In the lab, Fe3O4 (Fd-3m) shows a bulk modulus of 186 GPa (magnetite, high-pressure structure study). DFT-PBE predicts that cubic Fe3O4 has a bulk modulus B of 170 GPa. DFT (r2SCAN) predicts that tetragonal intermetallic Fe2IrPd (space group P4/mmm) has a bulk modulus B of 206 GPa. hybrid DFT (HSE06) predicts that ZrTi3Ni4Ge4 (space group P-43m) has a bulk modulus B of 160 GPa. DFT (r2SCAN) predicts that monoclinic ytterbium chromium carbide Yb2Cr2C3 (space group C2/m) has a bulk modulus B of 127 GPa. DFT (r2SCAN) gives tetragonal Sr2ScO3F (space group P4/nmm) a bulk modulus B of 105 GPa. Experimentally, SrClF (P4/nmm) has a bulk modulus of 61 GPa. r2SCAN+rVV10 predicts that matlockite-type SrClF (space group P4/nmm) has a bulk modulus B of 58 GPa. DFT (r2SCAN) predicts that orthorhombic barium aluminum phosphide Ba3AlP3 (space group Cmce) has a bulk modulus B of 43 GPa. DFT (r2SCAN) gives orthorhombic intermetallic CoGa2 (space group Fddd) a bulk modulus B of 112 GPa. DFT (r2SCAN) predicts that tetragonal potassium silver sulfide K5AgS2 (space group I4/mcm) has a bulk modulus B of 9 GPa. DFT (r2SCAN) gives Hf5Pt2Cu3In3Sn2 (space group Cm) a bulk modulus B of 127 GPa. DFT (r2SCAN) gives monoclinic intermetallic ZrAgAu (space group P2_1/m) a bulk modulus B of 136 GPa. DFT (r2SCAN) predicts that orthorhombic intermetallic ThPd (space group Pnma) has a bulk modulus B of 106 GPa. DFT (r2SCAN) predicts that tetragonal intermetallic SrZn2Ga2 (space group I4/mmm) has a bulk modulus B of 58 GPa. DFT-PBEsol predicts that rhombohedral potassium sodium indium chloride KNa2InCl6 (space group R-3) has a bulk modulus B of 20 GPa. r2SCAN+U predicts that triclinic manganese niobium vanadium oxide Mn2NbV3O12 (space group P1) has a bulk modulus B of 95 GPa. r2SCAN+rVV10 gives defect chalcopyrite CdGa2Te4 a bulk modulus B of 33 GPa. DFT (r2SCAN) gives hexagonal hafnium aluminum carbide HfAl4C4 (space group P6_3mc) a bulk modulus B of 188 GPa. PET-OMat-S (machine-learned potential) predicts that Co2Cu3Al3 (space group Pmmm) has a bulk modulus B of 140 GPa. r2SCAN+rVV10 gives orthorhombic LaTiO3 (space group Pnma) a bulk modulus B of 173 GPa. DFT (r2SCAN) predicts that NiPd2Te4 (space group C2/m) has a bulk modulus B of 84 GPa. DFT (r2SCAN) predicts that trigonal Hf3TiSb2As2 (space group P3m1) has a bulk modulus B of 118 GPa. hybrid DFT (HSE06) gives tetragonal intermetallic BaPdPb3 (space group I4mm) a bulk modulus B of 49 GPa. r2SCAN+rVV10 gives triclinic CdCON2H4Cl2 (space group P-1) a bulk modulus B of 20 GPa. DFT (r2SCAN) gives trigonal yttrium zirconium nitride YZr2N3 (space group P-3m1) a bulk modulus B of 230 GPa.